| Formula | Space group | Functional | Remark | Result |
|---|---|---|---|---|
| NbS3 | Cmcm | HSE06+D3(BJ) | - | unit-cell volume 279.3 Å³; number of formula units Z 4; volume per atom 17.46 Å³ |
| ZrS3 | P21/m | HSE06+D3 | - | unit-cell volume (Z = 2) 168.8 Å³; volume per atom 21.10 Å³ |
| CrNi2PtN | P4/mmm | HSE06 | doubtful | unit-cell volume (5 atoms) 58.12 Å³; volume per atom 11.62 Å³ |
| WMo3Se4Te4 | P3m1 | PBE+D3(BJ) | - | unit-cell volume 261.4 Å³; number of formula units Z 1; volume per atom 21.78 Å³ |
| Ga4SnSb2Se | I-42m | vdW-DF-cx | - | unit-cell volume (16 atoms) 445.8 Å³; volume per atom 27.86 Å³ |
| BeZn6Te7 | R3 | PBEsol | - | unit-cell volume (hexagonal axes) 1129 Å³; number of atoms in the cell 42 |
| CuSbF2Br2 | Pmn2_1 | PBE+D3(BJ) | - | unit-cell volume 240.1 Å³; number of formula units Z 2 |
| MoCr2Ge | Ama2 | SevenNet-0 (machine-learned potential) | - | unit-cell volume 211.4 Å³; number of atoms in the cell 16 |